- CuMgTeSe3O10 (P-1): r²SCAN+U+rVV10 cell volume V 428.5 Å³, number of atoms in the cell 32, volume per atom 13.39 Å³
- YFe3CoSb12 (R-3): r2SCAN meta-GGA cell volume V (hexagonal axes) 1134 Å³, number of atoms in the cell 51
- Ir2Pd2GeSi (P3m1): PET-OMat-S (machine-learned potential) cell volume V 92.02 Å³, number of atoms in the cell 6
- InB2Sb3 (P3m1): DFT (PBE) cell volume V 140.6 Å³, number of formula units Z 1, volume per atom 23.43 Å³
- Bi2MnAlO6 (R3): MACE-MPA-0 (machine-learned potential) cell volume V (hexagonal axes) 370.6 Å³, number of formula units Z 3
- CrFe2Rh (I4/mmm): PET-OMat-S (machine-learned potential) cell volume V (Z = 2) 100.5 Å³
- gamma-Nb4N3: DFT (PBE) cell volume V 167.7 Å³, number of formula units Z 2
- EuSr2WO6 (P21/c): PBE+U cell volume V 305.8 Å³, number of formula units Z 2